First-principles data

Q: What does DFT (r2SCAN) give for a substitutionally disordered alloy of Pt0.75Sc2.25In (space group No. 221) (remark: The cell didn't keep the structure that is given, since its atoms moved up to 2.8 Å from their sites and it was strained by 13%, so its values are those of a distorted form)?
A: The mean length of the platinum–platinum bonds in this structure is 4.15 Å, the mean Pt–Sc bond distance in the given structure is 3.03 Å, the mean Pt–In bond distance in the given structure is 3.59 Å, the mean length of the scandium–scandium bonds in this structure is 3.54 Å and the mean Sc–In bond distance in the given structure is 3.31 Å.